Compound	Symmetry	Theory	Result
Y5CN4	R-3m	r2SCAN meta-GGA	nearest neighbours (Y–N) 2.45 Å; nearest neighbours (Y–C) 2.54 Å
Ca2AgTeO6	P1	r2SCAN meta-GGA	nearest neighbours (Te–O) 1.89 Å; nearest neighbours (Ag–O) 2.14 Å; nearest neighbours (Ca–O) 2.26 Å
Ba2Ag5Au3	Ibam	r2SCAN meta-GGA	nearest neighbours (Ag–Au) 2.74 Å; nearest neighbours (Ag–Ag) 2.77 Å; nearest neighbours (Ba–Au) 3.42 Å
SnRhCoTi	F-43m	r2SCAN meta-GGA	nearest neighbours (Co–Sn) 2.69 Å; nearest neighbours (Ti–Rh) 2.69 Å
V3NiZn2O8	C2	r²SCAN+U	nearest neighbours (V–O) 1.93 Å; nearest neighbours (Zn–O) 1.94 Å; nearest neighbours (Ni–O) 2.05 Å
Pd4HfMg3	P4/mmm	r2SCAN meta-GGA	nearest neighbours (Mg–Pd) 2.74 Å; nearest neighbours (Hf–Pd) 2.80 Å
Bi2AuNi	P-3m1	r2SCAN meta-GGA	nearest neighbours (Ni–Au) 2.73 Å; nearest neighbours (Ni–Bi) 2.77 Å
Fe31Si12	P321	r2SCAN meta-GGA	nearest neighbours (Fe–Si) 2.33 Å; nearest neighbours (Fe–Fe) 2.45 Å
ScTiAl6	P4/mmm	r2SCAN meta-GGA	nearest neighbours (Al–Al) 2.81 Å; nearest neighbours (Ti–Al) 2.81 Å; nearest neighbours (Sc–Al) 2.84 Å
Al6PdIr5	Cmmm	r2SCAN meta-GGA	nearest neighbours (Ir–Al) 2.59 Å; nearest neighbours (Pd–Al) 2.60 Å
LiSrGdSe3	C2/m	r²SCAN+rVV10	nearest neighbours (Li–Se) 2.60 Å; nearest neighbours (Gd–Se) 2.85 Å; nearest neighbours (Sr–Se) 3.09 Å
ScYRb2Te4	P2/m	r²SCAN+rVV10	nearest neighbours (Sc–Te) 2.98 Å; nearest neighbours (Y–Te) 3.08 Å; nearest neighbours (Rb–Te) 3.56 Å
ScY2As3	I4/mmm	r2SCAN meta-GGA	nearest neighbours (Sc–As) 2.78 Å; nearest neighbours (Y–As) 2.84 Å
Ga2InZn2	I4/mmm	r2SCAN meta-GGA	nearest neighbours (Ga–Ga) 2.49 Å; nearest neighbours (Zn–Ga) 2.59 Å; nearest neighbours (In–Ga) 3.12 Å
Cd2PbSb2	P-3m1	r²SCAN+rVV10	nearest neighbours (Cd–Sb) 2.90 Å; nearest neighbours (Pb–Sb) 3.26 Å
CaRhSbO6	P-31c	r2SCAN meta-GGA	nearest neighbours (Rh–O) 1.96 Å; nearest neighbours (Sb–O) 1.99 Å; nearest neighbours (Ca–O) 2.38 Å
thallium chromate	C2/m	r2SCAN meta-GGA	nearest neighbours (Cr–O) 1.64 Å; nearest neighbours (Tl–O) 2.64 Å
PtAg4	C2/m	r2SCAN meta-GGA	nearest neighbours (Ag–Ag) 2.84 Å; nearest neighbours (Pt–Ag) 2.85 Å
Cs2CeB2O6	R-3m	r2SCAN meta-GGA	nearest neighbours (B–O) 1.38 Å; nearest neighbours (Ce–O) 2.26 Å; nearest neighbours (Cs–O) 3.05 Å
K2MnS2	Ibam	r²SCAN+rVV10	nearest neighbours (Mn–S) 2.40 Å; nearest neighbours (K–S) 3.14 Å
Mn2ZnC	P63/mmc	r2SCAN meta-GGA	nearest neighbours (Mn–C) 1.98 Å; nearest neighbours (Mn–Zn) 2.69 Å
InBa2TeSe5	Cmc2_1	r²SCAN+rVV10	nearest neighbours (In–Se) 2.58 Å; nearest neighbours (Te–Se) 2.58 Å; nearest neighbours (Ba–Se) 3.25 Å
AuCu2Pd2	C2/m	r2SCAN meta-GGA	nearest neighbours (Cu–Cu) 2.59 Å; nearest neighbours (Pd–Cu) 2.62 Å; nearest neighbours (Cu–Au) 2.69 Å
V2MgCu2O8	P2_1/c	r²SCAN+U	nearest neighbours (V–O) 1.66 Å; nearest neighbours (Cu–O) 1.91 Å; nearest neighbours (Mg–O) 2.04 Å
Mo4O24P5	Cc	r²SCAN+U	nearest neighbours (P–O) 1.49 Å; nearest neighbours (Mo–O) 1.66 Å
Au2PtSb6	P-31m	r²SCAN+rVV10	nearest neighbours (Pt–Sb) 2.72 Å; nearest neighbours (Au–Sb) 2.76 Å
Sc3PdS	Cmcm	r2SCAN meta-GGA	nearest neighbours (Sc–S) 2.54 Å; nearest neighbours (Sc–Pd) 2.71 Å
Sn6Te5Se	C2/m	r²SCAN+rVV10	nearest neighbours (Sn–Se) 3.05 Å; nearest neighbours (Sn–Te) 3.13 Å
UTl2NaS4	P2/m	r²SCAN+rVV10	nearest neighbours (U–S) 2.53 Å; nearest neighbours (Na–S) 2.80 Å; nearest neighbours (Tl–S) 3.10 Å
Ta5W4Pt	P4/mmm	r2SCAN meta-GGA	nearest neighbours (Ta–W) 2.75 Å; nearest neighbours (Ta–Pt) 2.82 Å
lanthanum borate	R3m	r2SCAN meta-GGA	nearest neighbours (B–O) 1.37 Å; nearest neighbours (La–O) 2.43 Å
CuAu	I41/amd	r2SCAN meta-GGA	nearest neighbours (Cu–Au) 2.69 Å